| Compound | Space group | System | Theory | Remark | Result |
|---|---|---|---|---|---|
| CaAu7Ga2Sn2 | Cmmm | - | r²SCAN | - | plasma frequency 5.04 eV; rms Fermi velocity 8.19 ×10⁵ m/s; resistivity times mean free path 16.9 ×10⁻¹⁶ Ω m²; lowest plasma frequency 4.70 eV; highest plasma frequency 5.24 eV; resistivity times mean free path along best axis 15.9 ×10⁻¹⁶ Ω m² |
| CO2 | C2 | - | PBEsol | - | electron effective mass 2.05 electron masses |
| Si4C3Ge | I-42m | under uniaxial strain of +1.6% in the [001] direction | HSE06 | - | computed smallest direct gap 0.900 eV |
| BaPdRhO6 | P312 | - | r²SCAN | - | field gradient Vzz (O) -7.62 ×10²¹ V/m²; field gradient's asymmetry (O) 0.79; quadrupole coupling size (O) 4.72 MHz; highest NQR line (O) 1.29 MHz |
| CuAu-ordered CuInS2(001) slab | - | - | r²SCAN | may be polar | surface energy 1.2 J/m² |
| Hf2V3Al | R-3m | - | r²SCAN | - | magnetic moment 0.0 μB per atom |
| CsAuCl4 | C2/c | - | r²SCAN+rVV10 | - | distance to the next valence band 0.00 eV |
| K2HgSnSe4 | I-42m | - | r²SCAN+rVV10 | - | nearest neighbours (Sn–Se) 2.55 Å; nearest neighbours (Hg–Se) 2.72 Å; nearest neighbours (K–Se) 3.37 Å |
| TlAgMnSnI6 | R3 | - | PBEsol | - | electron effective mass 1.31 electron masses |
| Mn2Fe5 | P-1 | (001) surface, 12.3 Å film | HSE12s | - | magnetic moment 3.4 μB per atom |
| Mg2Al2S3Te2 | P-3m1 | - | rVV10 | - | volume 25 Å³ per atom |
| Ba5PtN | C2/c | - | r²SCAN | - | states at the Fermi level per eV per atom of its element (Ba 5d) 0.50; states at the Fermi level per eV per atom of its element (Pt 5d) 0.026; states at the Fermi level per eV per atom of its element (N 2p) 0.13 |
| TaPdP2 | Pnma | - | r²SCAN | - | formation energy -0.7 eV per atom |
| SnSi8C | R3m | - | GFN1-xTB (tight binding) | - | volume 21 Å³ per atom |
| C13H10AgF3N4O3S | P-1 | - | r²SCAN+rVV10 | - | formation energy -0.3 eV per atom |
| B0.41Al0.4Si0.19O1.6 glass | - | - | r²SCAN+rVV10 | a learned potential made the glass; this method failed its lab check; its conductivities tend to be low | Allen-Feldman thermal conductivity at 300 K 0.878 W/(m K); thermal diffusivity at 300 K 0.437 mm²/s |